MnTa$_3$S$_6$ (P6$_3$22) by r2SCAN -> bulk elastic modulus 80 GPa
Ca3Al2Ge3O12 (Ia-3d) by r2SCAN -> bulk elastic modulus 155 GPa